Ca1 H1 N1 [I4mm] by optB88-vdW -> unit cell volume 71.05 Å³, number of atoms in the cell 6